Simulation summary

Task: estimate the r²SCAN result for tetragonal Sr2MgPd3Al4 intermetallic (P-4m2, tetragonal).
Answer: spectral reflectance R(λ) at 450 nm 57 %, spectral reflectance R(λ) at 550 nm 73 %, spectral reflectance R(λ) at 633 nm 77 % and spectral reflectance R(λ) at 650 nm 78 %

Task: estimate the r²SCAN result for monoclinic NbAg2Au8 intermetallic (C2/m, monoclinic).
Answer: spectral reflectance R(λ) at 450 nm 66 %, spectral reflectance R(λ) at 550 nm 68 %, spectral reflectance R(λ) at 633 nm 63 % and spectral reflectance R(λ) at 650 nm 63 %

Q: What does r²SCAN give for Zr2Zn2In (P4/mbm)?
A: The spectral reflectance R(λ) at 450 nm is 50 %, the spectral reflectance R(λ) at 550 nm is 50 %, the spectral reflectance R(λ) at 633 nm is 52 % and the spectral reflectance R(λ) at 650 nm is 52 %.

Task: estimate the r²SCAN result for hexagonal titanium tin phosphide Ti5Sn3P (P63/mcm, hexagonal).
Answer: spectral reflectance R(λ) at 450 nm 44 %, spectral reflectance R(λ) at 550 nm 43 %, spectral reflectance R(λ) at 633 nm 53 % and spectral reflectance R(λ) at 650 nm 53 %